DFT results

HSE06+SOC predicts that holes in AlPO4 (#82) (remark: The holes are so heavy that they may hop rather than move in bands, which the calculation assumes) has a S (900 K, doping 1e+18 cm⁻³) of 902 uV/K, a S (900 K, doping 1e+19 cm⁻³) of 703 uV/K, a S (900 K, doping 1e+20 cm⁻³) of 505 uV/K and a S (900 K, doping 1e+21 cm⁻³) of 308 uV/K.